{"compound": "amorphous Ge23As17Se60", "method": "r²SCAN+rVV10", "remark": "a learned potential made the glass; this method failed its lab check; its conductivities tend to be low", "Allen-Feldman thermal conductivity (100 K) [W/(m K)]": 0.132, "Allen-Feldman thermal conductivity (150 K) [W/(m K)]": 0.141, "Allen-Feldman thermal conductivity (200 K) [W/(m K)]": 0.146, "Allen-Feldman thermal conductivity (250 K) [W/(m K)]": 0.148, "Allen-Feldman thermal conductivity (400 K) [W/(m K)]": 0.150, "Allen-Feldman thermal conductivity (500 K) [W/(m K)]": 0.151}